## Ba2LaBiO6 [Fm-3m, No. 225]
r²SCAN results
mass of O2 liberated in step 1 per unit mass of starting material: 2.2 %